Q: What does PET-OMat-S (machine-learned potential) give for Na2SiTe4Zn (space group I-4)?
A: The volume of the unit cell (16 atoms) is 545.1 Å³.

Task: estimate the PET-OMat-S (machine-learned potential) result for hcp Co.
Answer: volume of the conventional unit cell 21.58 Å³, number of atoms in the cell 2 and volume per atom 10.79 Å³

Q: What does MS-B86bl give for BaCu2Ga (space group R-3m)?
A: The volume of the unit cell (hexagonal axes, 12 atoms) is 271.6 Å³.

Q: What does PBE give for Hf3WC4 (space group Pm-3m)?
A: The cell volume (Z = 1) is 95.13 Å³.